When Ba 3d5/2 core electrons in BaLa2PtO5 (space group P4/mbm) is calculated with HSE06, the binding energy EB (E_VBM = 0) is 774.81 eV.
We ran HSE06 on Ge 3d5/2 core electrons in Cu2CdGeSe2S2 (space group C2) and found that its binding energy EB (E_VBM = 0) is 29.93 eV.
We ran HSE06 on Ta 4f7/2 core electrons in weberite-type La3TaO7 (space group Cmcm) and found that its binding energy EB (E_VBM = 0) is 22.74 eV.
We ran HSE06 on Se 3d5/2 core electrons in TlPt2Se3 (space group P-3m1) and found that its binding energy EB (E_VBM = 0) is 53.37 eV.